Computed values

| Compound | Symmetry | Case | Functional | δ<sub>IS</sub> (Sb, rel. to InSb) [mm/s] | e²qQ for Sb [mm/s] | Principal component of the electric field gradient at the antimony site [×10²¹ V/m²] | Asymmetry parameter η of the Sb EFG tensor |
|---|---|---|---|---|---|---|---|
| Ba<sub>2</sub>BiO<sub>6</sub>Sb | #201 | Sb-121 Mossbauer data | DFT (r2SCAN) | 7.53 | -0.01 | 0.02 | 0.00 |
| OSSb<sub>2</sub>Sr<sub>5</sub> | #123 | Sb-121 Mossbauer data | r²SCAN+rVV10 | 1.74 | -0.26 | 0.58 | 0.00 |
| IrSb<sub>2</sub>Ti<sub>4</sub> | #140 | Sb-121 Mossbauer data | DFT (r2SCAN) | 1.16 | -4.40 | 10.0 | 0.26 |
| Au<sub>6</sub>SbSn<sub>2</sub> | #12 | Sb-121 Mossbauer data | DFT (r2SCAN) | -2.81 | 3.30 | -7.52 | 0.66 |